Simulation summary

Q: What does DFT (r2SCAN) give for Be2Fe5P (Fmmm)?
A: The mass per unit volume is 6.53 g/cm^3, the energy above the lowest-energy combination of other phases is 45 meV/atom, the cohesive energy is 4.46 eV atom⁻¹ and the DOS at EF is 0.42 per eV per atom.